{"formula": "Ni₅Zn", "sg": "P6̄2m, #189", "xc": "r²SCAN", "saturation magnetization [T]": 0.47, "spin polarization at E_F [%]": -72}
{"formula": "NaLiTcF₆", "sg": "P3̄1c, #163", "xc": "r²SCAN shifted to the HSE06 gap", "refractive index perpendicular to the c axis at 589 nm": 1.54, "refractive index n_c at 589 nm": 1.51}
{"formula": "Sr₂Ag₄Sn₃Ge", "sg": "P4̄m2, #115", "xc": "r²SCAN", "V_zz at the Sr nucleus [×10²¹ V/m²]": 1.97, "strontium electric field gradient (EFG) asymmetry parameter": 0.18, "magnitude of C_Q(Sr) [MHz]": 14.5, "frequency of the uppermost Sr NQR line [MHz]": 2.42, "V_zz at the Ge nucleus [×10²¹ V/m²]": -8.51, "germanium electric field gradient (EFG) asymmetry parameter": 0.00}
{"formula": "Ta₀.₇Zn₀.₃O₁.₄₉N₀.₃₇/GaN stack", "xc": "dielectric-dependent PBE0", "remark": "a learned potential made the glass", "computed dielectric film band gap (E_g) [eV]": 4.329}